Calculated properties

RuZn in P4/nmm was studied in r2SCAN with the coupling to phonons, where its γ (r2SCAN) equals 2.54 mJ/(mol K²).
Within r2SCAN with the coupling to phonons, Ge3Nb12Sb in Fm-3 is found to have a γ (r2SCAN) of 125.13 mJ/(mol K²).
Within r2SCAN with the coupling to phonons, Ge3Hf3MoTc2 in Amm2 is found to have a γ (r2SCAN) of 14.03 mJ/(mol K²).
Al3Dy2La10Sn in Pm was studied in r2SCAN with the coupling to phonons, where its γ (r2SCAN) equals 107.42 mJ/(mol K²).
Within r2SCAN with the coupling to phonons, GaInPdTe3 in P3m1 is found to have a γ (r2SCAN) of 13.41 mJ/(mol K²).
Within r2SCAN with the coupling to phonons, InLi2Rh in F-43m is found to have a γ (r2SCAN) of 3.98 mJ/(mol K²).